Calculated properties

DFT (r2SCAN) run on Mn₂TiS₄ [C2/m] finished: lattice vibrational entropy at 50 K = 14.7 J/(mol K), lattice vibrational entropy at 100 K = 58.1 J/(mol K), lattice vibrational entropy at 200 K = 141.4 J/(mol K), lattice vibrational entropy at 298 K = 202.3 J/(mol K), lattice vibrational entropy at 600 K = 318.5 J/(mol K), lattice vibrational entropy at 1000 K = 406.7 J/(mol K)
DFT (r2SCAN) run on Sr₁₁In₃Ga₄ [Fm-3m] finished: convex hull distance ΔE_hull = 5 meV per atom, crystal binding energy relative to isolated atoms = 2.57 eV/atom, DOS at EF = 0.33 per eV per atom, band value of the electronic specific heat coefficient = 13.9 mJ/(mol K²), volumetric mass density = 4.03 g/cm3
DFT (r2SCAN) run on Ba3ZnSb2O9 [P63/mmc] finished: constant-volume heat capacity (Cv, 50 K) = 75 J/(mol K), constant-volume heat capacity (Cv, 100 K) = 162 J/(mol K), constant-volume heat capacity (Cv, 200 K) = 258 J/(mol K), constant-volume heat capacity (Cv, 298 K) = 306 J/(mol K), constant-volume heat capacity (Cv, 600 K) = 352 J/(mol K), constant-volume heat capacity (Cv, 1000 K) = 366 J/(mol K)
PBEsol+DMFT run on (110)-oriented HfFePtAl surface [F-43m], 4.4 Å slab finished: Sommerfeld coefficient = 14.876 mJ/(mol K²)
a learned potential, harmonic, on a structure that the potential relaxed and DFT didn't run on AgTe5 [Cmcm] finished: upper edge divided by lower edge of the lowest-frequency gap in the phonon spectrum computed with a machine-learning force field (1 without a gap) = 1, MLIP zero-point energy E_ZPE = 15.0 meV per atom, MLIP vibrational entropy S_vib at 298 K = 305.4 J/(mol K)
DFT (r2SCAN) run on Ca₈PdGa₂ [C2/m] finished: convex hull distance ΔE_hull = 44 meV per atom, crystal binding energy relative to isolated atoms = 2.75 eV/atom, DOS at EF = 0.72 per eV per atom, band value of the electronic specific heat coefficient = 18.7 mJ/(mol K²), volumetric mass density = 2.83 g/cm3
r2SCAN+rVV10 run on NbBi₂ [C2/m] finished: convex hull distance ΔE_hull = 44 meV per atom, crystal binding energy relative to isolated atoms = 3.95 eV/atom, DOS at EF = 0.18 per eV per atom, band value of the electronic specific heat coefficient = 1.29 mJ/(mol K²), volumetric mass density = 11.29 g/cm3, E_form (SOC) = 0.043 eV/atom
DFT (r2SCAN) run on Ti5MoAl2 [I4/mmm] finished: convex hull distance ΔE_hull = 44 meV per atom, crystal binding energy relative to isolated atoms = 4.81 eV/atom, DOS at EF = 0.47 per eV per atom, band value of the electronic specific heat coefficient = 8.96 mJ/(mol K²), volumetric mass density = 4.92 g/cm3
PBEsol+DMFT run on NbMn₈Fe₃ [P3m1], with the lattice vectors of NbMn₈Ru₃ finished: Sommerfeld coefficient = 62.71 mJ/(mol K²)
ab initio molecular dynamics (r2SCAN, at a learned potential's melting point) run on ZrAgIn₂ [P4/mmm] finished: enthalpy of fusion from ab initio molecular dynamics = 96.4 kJ/mol, volume change on melting = 9.4 %, AIMD crystal volume at the calculated melting temperature = 21.97 Å³/atom, AIMD liquid density at the calculated melting point = 7.41 g/cm3, AIMD mean atomic diffusivity in the liquid at the calculated Tm = 1.1 10⁻⁵ cm²/s, N(EF) of the liquid at the calculated Tm (AIMD) = 0.63 per eV and atom
r2SCAN+rVV10 run on EuBi2 [Cmcm] finished: convex hull distance ΔE_hull = 0.0 meV per atom, crystal binding energy relative to isolated atoms = 3.26 eV/atom, DOS at EF = 0.48 per eV per atom, band value of the electronic specific heat coefficient = 3.39 mJ/(mol K²), volumetric mass density = 10.12 g/cm3, E_form (SOC) = -0.766 eV/atom
DFT (r2SCAN) run on La₂RhZn₂ [C2/m] finished: convex hull distance ΔE_hull = 19 meV per atom, crystal binding energy relative to isolated atoms = 3.80 eV/atom, DOS at EF = 0.72 per eV per atom, band value of the electronic specific heat coefficient = 8.45 mJ/(mol K²), volumetric mass density = 6.96 g/cm3
DFT (r2SCAN) run on Hf₂ON₂ [I4/mmm] finished: average atomic volume at 300 K = 17.36 Å³/atom, density ρ at T = 300 K = 7.67 g/cm3, bulk modulus without zero-point or thermal effects = 167 GPa, inverse compressibility at 0 K = 165 GPa, inverse compressibility at 300 K = 165 GPa, isobaric heat capacity at 300 K = 94.0 J/(mol K)
DFT (r2SCAN) run on Fe5Rh [C2/m] finished: convex hull distance ΔE_hull = 1 meV per atom, crystal binding energy relative to isolated atoms = 4.90 eV/atom, DOS at EF = 0.44 per eV per atom, band value of the electronic specific heat coefficient = 6.18 mJ/(mol K²), volumetric mass density = 8.61 g/cm3
DFT (r2SCAN) run on Ba2MgSeO6 [Fm-3m] finished: lattice vibrational entropy at 50 K = 11 J/(mol K), lattice vibrational entropy at 100 K = 48 J/(mol K), lattice vibrational entropy at 200 K = 131 J/(mol K), lattice vibrational entropy at 298 K = 203 J/(mol K), lattice vibrational entropy at 600 K = 357 J/(mol K), lattice vibrational entropy at 1000 K = 480 J/(mol K)
a learned potential, harmonic, on a structure that the potential relaxed and DFT didn't run on Na₉CoGe₆O₁₈ [R3c] finished: upper edge divided by lower edge of the lowest-frequency gap in the phonon spectrum computed with a machine-learning force field (1 without a gap) = 1.02, MLIP zero-point energy E_ZPE = 67.8 meV per atom, MLIP vibrational entropy S_vib at 298 K = 666 J/(mol K)
DFT (r2SCAN) run on Gd6C2O3N [C2/m] finished: convex hull distance ΔE_hull = 0.0 meV per atom, crystal binding energy relative to isolated atoms = 6.45 eV/atom, DOS at EF = 0.11 per eV per atom, band value of the electronic specific heat coefficient = 3.2 mJ/(mol K²), volumetric mass density = 9.12 g/cm3
DFT (r2SCAN) run on Tb₂NiAs₂ [P6₃/mmc] finished: convex hull distance ΔE_hull = 28 meV per atom, DOS at EF = 0.23 per eV per atom, band value of the electronic specific heat coefficient = 2.75 mJ/(mol K²), volumetric mass density = 8.44 g/cm3
DFT (r2SCAN) run on LiZrSe₂ [P-3m1] finished: lattice vibrational entropy at 50 K = 14.8 J/(mol K), lattice vibrational entropy at 100 K = 45.6 J/(mol K), lattice vibrational entropy at 200 K = 98.8 J/(mol K), lattice vibrational entropy at 298 K = 134.8 J/(mol K), lattice vibrational entropy at 600 K = 202.4 J/(mol K), lattice vibrational entropy at 1000 K = 252.8 J/(mol K)
PBEsol+DMFT run on Pd₃In₂ [P-3m1] finished: Sommerfeld coefficient = 4.530 mJ/(mol K²)
DFT (r2SCAN) run on Ag₃SbS₄ [I-42m] finished: lattice vibrational entropy at 50 K = 76.0 J/(mol K), lattice vibrational entropy at 100 K = 149.6 J/(mol K), lattice vibrational entropy at 200 K = 256.0 J/(mol K), lattice vibrational entropy at 298 K = 328.0 J/(mol K), lattice vibrational entropy at 600 K = 462.4 J/(mol K), lattice vibrational entropy at 1000 K = 563.2 J/(mol K)
DFT (r2SCAN) run on Ba₂MgZn₃Al₄ [P-4m2] finished: convex hull distance ΔE_hull = 51 meV per atom, crystal binding energy relative to isolated atoms = 2.67 eV/atom, DOS at EF = 0.44 per eV per atom, band value of the electronic specific heat coefficient = 10.4 mJ/(mol K²), volumetric mass density = 4.26 g/cm3
DFT (r2SCAN) run on Ba₂NdRuO₆ [C2/m] finished: lattice vibrational entropy at 50 K = 28 J/(mol K), lattice vibrational entropy at 100 K = 86 J/(mol K), lattice vibrational entropy at 200 K = 187 J/(mol K), lattice vibrational entropy at 298 K = 264 J/(mol K), lattice vibrational entropy at 600 K = 421 J/(mol K), lattice vibrational entropy at 1000 K = 545 J/(mol K)
DFT (r2SCAN) run on Ca₂RhN₂ [I4/mmm] finished: convex hull distance ΔE_hull = 55 meV per atom, crystal binding energy relative to isolated atoms = 4.56 eV/atom, DOS at EF = 0.56 per eV per atom, band value of the electronic specific heat coefficient = 6.55 mJ/(mol K²), volumetric mass density = 4.43 g/cm3